Computed values

CdHgBi2As2 (Pm) was studied in r2SCAN (remark: doubtful: this method may have relaxed the cell to another structure than the given one), where its lowest optical phonon at the zone centre (negative if imaginary) equals 37.06 cm⁻¹. MgZnO$_2$ (P4/mmm, no. 123) (under uniaxial strain of -3% in the [110] direction) was studied in PBEsol, where its lowest optical phonon at the zone centre (negative if imaginary) equals 166.8 cm⁻¹, its mean lattice thermal conductivity at 300 K equals 17.90 W/(m K), its lattice thermal conductivity across the c axis at 300 K equals 19.25 W/(m K), its lattice thermal conductivity along the c axis at 300 K equals 15.20 W/(m K) and its mean lattice thermal conductivity at 300 K with a single isotope of each element equals 18.40 W/(m K). Rb$_3$NbO$_4$ (I4/mmm, no. 139) was studied in optB88-vdW, where its lowest optical phonon at the zone centre (negative if imaginary) equals -584.5 cm⁻¹. Y$_3$Zn$_2$CdIn$_6$ (C2/m, no. 12) was studied in HSE06, where its lowest optical phonon at the zone centre (negative if imaginary) equals 45.33 cm⁻¹. Zr$_3$NbSi$_4$ (Pm, no. 6) was studied in PBEsol, where its lowest optical phonon at the zone centre (negative if imaginary) equals 150.0 cm⁻¹, its electron-phonon coupling constant λ equals 0.342 and its electrons' mean free path at 300 K equals 6.919 nm. Ir$_3$Co (Pm$\bar{3}$m, no. 221) was studied in PBEsol, where its lowest optical phonon at the zone centre (negative if imaginary) equals 116.9 cm⁻¹, its electron-phonon coupling constant λ equals 0.505 and its electrons' mean free path at 300 K equals 5.003 nm. Within GFN1-xTB (tight binding), Al$_4$PAs$_2$Sb (I$\bar{4}$, no. 82) is found to have a lowest optical phonon at the zone centre (negative if imaginary) of 43.83 cm⁻¹. Ta$_2$Si (P$\bar{3}$m1, no. 164) was studied in HISS, where its lowest optical phonon at the zone centre (negative if imaginary) equals 120.8 cm⁻¹. Within vdW-DF2, trigonal Se (uniaxial [11$\bar{2}$0] strain of +4.5%, laterally clamped) is found to have a lowest optical phonon at the zone centre (negative if imaginary) of 85.62 cm⁻¹. Within PET-OMAD-S (machine-learned potential), MgGa2PbN4 (I-42m) is found to have a lowest optical phonon at the zone centre (negative if imaginary) of 126.8 cm⁻¹, a mean lattice thermal conductivity at 300 K of 36.97 W/(m K), a lattice thermal conductivity across the c axis at 300 K of 38.65 W/(m K), a lattice thermal conductivity along the c axis at 300 K of 33.61 W/(m K) and a mean lattice thermal conductivity at 300 K with a single isotope of each element of 38.37 W/(m K). Within PET-OMat-S (machine-learned potential), CaGa$_3$ (Pm$\bar{3}$m, no. 221) is found to have a lowest optical phonon at the zone centre (negative if imaginary) of 73.37 cm⁻¹. Zn$_2$OSe (P3m1, no. 156) (under an applied pressure of 1 GPa) was studied in r2SCAN, where its lowest optical phonon at the zone centre (negative if imaginary) equals 56.76 cm⁻¹. Within PBEsol, Ga$_3$AlP$_3$Sb (R3m, no. 160) is found to have a lowest optical phonon at the zone centre (negative if imaginary) of 46.10 cm⁻¹, a mean lattice thermal conductivity at 300 K of 19.59 W/(m K), a lattice thermal conductivity across the c axis at 300 K of 22.84 W/(m K), a lattice thermal conductivity along the c axis at 300 K of 13.11 W/(m K) and a mean lattice thermal conductivity at 300 K with a single isotope of each element of 20.16 W/(m K). half-Heusler NbIrGe (F-43m) was studied in PBE0+SOC, where its lowest optical phonon at the zone centre (negative if imaginary) equals 208.5 cm⁻¹. Within PBEsol, Li2Sr2BrCl5 (P1) (on the lattice of Li2Ca2BrCl5) is found to have a lowest optical phonon at the zone centre (negative if imaginary) of 72.24 cm⁻¹. MgLi2SnTe4 (I-4) was studied in PBEsol, where its lowest optical phonon at the zone centre (negative if imaginary) equals 36.20 cm⁻¹, its mean electronic relative permittivity equals 6.974 and its long-wavelength refractive index (mean over directions) equals 2.641.